When LaCeH6 in R-3m is calculated with PBEsol (remark: another spin order may be lower), the total magnetic moment is 1.02 μB/formula unit.
When K2Zn2O3 in P21/c is calculated with HSE06, the M_tot is 0.00 μB per formula unit.